FrPbI2Br (P4/mmm) | r2SCAN+rVV10 | conduction-band effective mass: 0.20 m₀
InAlO3 (P63/mmc), terbium substituting for indium, defect formation energy minimized over growth conditions | r2SCAN with HSE06 band edges | E_f(q = 0, EF = E_VBM): 0.90 eV